4H-SnS2 in P63mc, Nb on Sn's site
functional: r2SCAN+rVV10 with HSE06 band edges
full width at half maximum of the emission band at 300 K for hole capture at charge 0: 0.30 eV

ilmenite-type MgSnO₃
functional: DD-RSH-CAM with spin-orbit coupling
calculated electronic band gap: 6.03 eV
expt.: MgSnO3 (phase not stated): optical gap = 3.38 eV (film, direct allowed, spray-deposited from 1:1 Mg:Sn solution, annealed at 500 C, Tauc plot)